Crystal & Symmetry & Theory & Result \\
\hline
Ba$_4$MnFeNbSbO$_{12}$ & P4$_2$mc & r2SCAN meta-GGA & unit-cell volume (Z = 2) 537.2 Å³ \\
HfGaGe & Imma & HSE06 hybrid DFT & unit-cell volume (Z = 4) 213.4 Å³ \\
LiNbS$_3$ & R3c & SevenNet-0+D3(BJ) (machine-learned potential) & unit-cell volume (hexagonal axes, Z = 6) 565.4 Å³ \\
Ga3Al3As2Sb4 & P3m1 & optPBE-vdW & unit-cell volume (Z = 1) 340.9 Å³ \\
Al$_2$S$_3$ & R$\bar{3}$c & OFR2 & unit-cell volume (hexagonal axes) 512.4 Å³; number of atoms in the cell 30 \\
GaAlN2 & P4/nmm & SG4 & unit-cell volume 70.57 Å³; number of atoms in the cell 8 \\
ScTiCu$_4$GaAl & P4/mmm & PET-OMAD-S (machine-learned potential) & unit-cell volume 109.7 Å³; number of formula units Z 1 \\
A-site-ordered perovskite LaMn$_3$Cr$_4$O$_{12}$ & - & r2SCAN+U & unit-cell volume (40 atoms) 406.8 Å³ \\
MgAgGaTe3 & Cm & r2SCAN meta-GGA & unit-cell volume (Z = 2) 382.0 Å³ \\
orthorhombic NiGe & Pnma & PET-MAD-S 1.6 (machine-learned potential) & unit-cell volume (8 atoms) 106.4 Å³; volume per atom 13.30 Å³ \\
Li$_2$Zn$_2$AsP & Cm & vdW-DF2 & unit-cell volume 432.3 Å³; number of formula units Z 4 \\
NaAlSi$_3$ & P3m1 & r2SCAN+rVV10 & unit-cell volume (Z = 1) 103.0 Å³ \\